DFT results

compound & symmetry & theory & remark & result \\
\hline
Mg4SSe2Te & #12 & DFT-PBEsol & - & cell volume V 334.5 Å³; number of atoms in the cell 16; volume per atom 20.90 Å³ \\
Hg4S2SeTe & #156 & PET-OMat-S (machine-learned potential) & - & conventional cell volume 485.4 Å³; number of formula units Z 2 \\
ZrCuGa & #187 & DFT-r2SCAN & - & volume of the conventional unit cell (Z = 1) 49.26 Å³ \\
HfZr3Pt2N2 & #156 & MACE-MPA-0 (machine-learned potential) & - & unit cell volume 126.2 Å³; number of formula units Z 1 \\
PtS2 & P63mc & PBE+D3(BJ) & - & cell volume 111.1 Å³; number of formula units Z 2 \\
BaSrScTaO6 & #82 & DFT-r2SCAN & - & cell volume (20 atoms) 271.4 Å³ \\
ZnCdGeSe4 & #82 & DFT-r2SCAN & - & volume of the conventional unit cell (14 atoms) 372.0 Å³; volume per atom 26.57 Å³ \\
CsGaSeTe & #25 & DFT-PBEsol & - & conventional cell volume 152.8 Å³; number of formula units Z 1 \\
V2RuIr5 & Pbam & DFT-r2SCAN & - & unit cell volume (16 atoms) 220.0 Å³ \\
Co2NiCu4 & P1 & DFT-r2SCAN & - & cell volume (Z = 1) 78.52 Å³ \\
MnIrBi4 & P21212 & r²SCAN+rVV10 & - & conventional cell volume 306.8 Å³; number of atoms in the cell 12 \\
TlIn3H4Te4 & #1 & HSE06+D3(BJ) & - & unit-cell volume (Z = 1) 316.6 Å³ \\
BiScO3 & C2/c & DFT-r2SCAN & - & cell volume (Z = 8) 550.8 Å³ \\
Mg3CdO4 & #65 & DFT-r2SCAN & - & cell volume V 165.5 Å³; number of formula units Z 2 \\
YCoH6 & #166 & PET-OMat-S (machine-learned potential) & - & unit cell volume (hexagonal axes) 177.3 Å³; number of atoms in the cell 24 \\
SrAlBi2 & #123 & TM & - & conventional cell volume (4 atoms) 113.1 Å³ \\
Rh5Fe & #123 & DFT-PBEsol & not the ground state & unit-cell volume 78.82 Å³; number of formula units Z 1 \\
GdScS3 & #62 & DFT-PBE & - & volume of the conventional unit cell 434.0 Å³; number of formula units Z 4 \\
PtSnSeS2 & C2/m & r²SCAN+rVV10 & - & volume of the unit cell (20 atoms) 491.9 Å³ \\
W2SiB2 & #65 & DFT-r2SCAN & - & volume of the conventional unit cell (10 atoms) 106.6 Å³ \\
α-scandium & - & DFT-PBE & - & volume of the unit cell 49.20 Å³; number of atoms in the cell 2 \\
ZrRuBr6 & #157 & vdW-DF2 & - & cell volume V (8 atoms) 242.6 Å³; volume per atom 30.32 Å³ \\
Fe2Co & #155 & DFT-PBEsol & - & volume of the unit cell (hexagonal axes) 176.4 Å³; number of atoms in the cell 18 \\
wurtzite SiGe & #186 & WC & - & unit cell volume 84.94 Å³; number of formula units Z 2 \\
MgAl & #227 & DFT-PBEsol & - & unit-cell volume (Z = 16) 611.0 Å³ \\
carborundum & #187 & rev-vdW-DF2 & - & cell volume 18.24 Å³; number of formula units Z 1; volume per atom 9.121 Å³ \\
Ca6Bi3Br2Cl & #157 & DFT-PBEsol & - & volume of the unit cell 426.5 Å³; number of formula units Z 1 \\
LiHgGaTe3 & #20 & r²SCAN+rVV10 & - & unit cell volume (Z = 4) 746.2 Å³ \\
LiMg & #187 & PBE+D3(BJ) & - & volume of the unit cell 40.54 Å³; number of atoms in the cell 2; volume per atom 20.27 Å³ \\
Mg3BN3 & P4/mmm & PET-OMat-S (machine-learned potential) & - & unit cell volume 76.37 Å³; number of formula units Z 1 \\
TaAu & #123 & DFT-r2SCAN & - & cell volume V (2 atoms) 34.61 Å³ \\
FeCoNi2 & #139 & EAM (force field) & - & conventional cell volume 89.10 Å³; number of formula units Z 2 \\